First-principles data

At the LDA level, Ta4Ni5Ir3 (No. 12) shows a unit cell volume (24 atoms) of 322.4 Å³.

At the r²SCAN level, CdAlF5 (No. 71) shows a volume of the unit cell (Z = 2) of 183.5 Å³.

According to PBEsol, CaTi2In4 (No. 139) has a conventional cell volume of 300.7 Å³ and a number of formula units Z of 2.

At the r²SCAN level, Li2CdGeSe2S2 (No. 1) shows a unit-cell volume of 185.5 Å³ and a number of formula units Z of 1.

At the PET-OMat-S (machine-learned potential) level, VNi5 (No. 189) shows a cell volume V (6 atoms) of 66.18 Å³ and a volume per atom of 11.03 Å³.

At the revTPSS level, Ca2PBr (No. 187) shows a cell volume (Z = 1) of 127.1 Å³.

At the EAM (force field) level, MgPt5Al2 (No. 139) (remark: doubtful: it relaxed to a cell whose proportions differ from the given one's by over 8%) shows a unit cell volume (16 atoms) of 245.3 Å³.

At the r²SCAN level, Rh4Bi2SbAs (No. 6) shows a unit cell volume of 154.2 Å³ and a number of formula units Z of 1.

At the r²SCAN level, ZrPd2Zn3 (P4mm) shows a cell volume V of 92.71 Å³ and a number of atoms in the cell of 6.

At the MACE-MPA-0 (machine-learned potential) level, TaCu5 (No. 123) (remark: doubtful: it relaxed to a cell whose proportions differ from the given one's by over 8%) shows a volume of the unit cell (6 atoms) of 78.15 Å³.

At the PBEsol level, antiperovskite Sr3SnO (No. 221) shows a cell volume of 132.6 Å³ and a number of atoms in the cell of 5.

At the MACE-MPA-0 (machine-learned potential) level, ZrRu2In (Cmmm) shows a unit cell volume of 137.5 Å³ and a number of atoms in the cell of 8.

According to r2SCAN+D4, TiGeTe2Se (No. 62) has a unit cell volume of 550.0 Å³ and a number of formula units Z of 4.

At the r2SCAN+rVV10 level, LaThN2I (No. 11) shows a unit cell volume (10 atoms) of 255.6 Å³ and a volume per atom of 25.56 Å³.

According to r²SCAN, TaCuGe2 (P4/nmm) has a volume of the conventional unit cell (Z = 2) of 120.5 Å³.

At the PBEsol level, MnCoPt2 (P4/mmm) (remark: not the ground state) shows a cell volume V of 53.06 Å³ and a number of formula units Z of 1.

According to r2SCAN+rVV10, FrAg4Cl7 (No. 71) has a cell volume of 594.0 Å³ and a number of atoms in the cell of 24.

According to r²SCAN, LiCrS2 (No. 227) has a unit cell volume (64 atoms) of 1009 Å³ and a volume per atom of 15.76 Å³.

According to r²SCAN, ThFeC (P42/mmc) has a unit cell volume (Z = 2) of 104.6 Å³ and a volume per atom of 17.43 Å³.

At the r2SCAN+D3(BJ)-ATM level, Ca2Ga4SO7 (R3m) shows a unit cell volume (hexagonal axes) of 517.3 Å³ and a number of formula units Z of 3.

According to PBEsol, MnCoPdNi (Pmm2) has a cell volume V of 48.70 Å³ and a number of atoms in the cell of 4.

At the r²SCAN level, BeO (No. 43) shows a volume of the conventional unit cell of 125.3 Å³, a number of formula units Z of 8 and a volume per atom of 7.830 Å³.

According to PBEsol, MgN6 (No. 176) has a conventional cell volume (14 atoms) of 193.6 Å³.

According to PET-OMat-S+D3(BJ) (machine-learned potential), CO2 phase III has a cell volume V (Z = 4) of 182.8 Å³ and a volume per atom of 15.24 Å³.

At the PET-MAD-S 1.6 (machine-learned potential) level, CaThF6 (No. 225) shows a conventional cell volume of 721.4 Å³, a number of atoms in the cell of 32 and a volume per atom of 22.54 Å³.

At the LAK level, CaLaIr4As4 (P4/mmm) shows a unit-cell volume (Z = 1) of 199.5 Å³.

According to GFN1-xTB (tight binding), 2H-NbSe2 (No. 194) has a unit cell volume (6 atoms) of 106.6 Å³ and a volume per atom of 17.77 Å³.

According to r²SCAN, GdPd2Al3 (No. 191) has a unit cell volume (6 atoms) of 105.8 Å³.

According to r²SCAN, Ta2Ti2WRu3 (No. 99) has a volume of the conventional unit cell of 123.5 Å³, a number of atoms in the cell of 8 and a volume per atom of 15.44 Å³.

According to RPBE, cubic ZrC has a unit cell volume of 106.1 Å³ and a number of formula units Z of 4.

At the SCAN+rVV10 level, BeHgZn3Se5 (Imm2) shows a unit cell volume of 447.0 Å³, a number of formula units Z of 2 and a volume per atom of 22.35 Å³.

According to HSE06, GaAlN2 (No. 26) has a volume of the unit cell of 86.96 Å³ and a number of formula units Z of 2.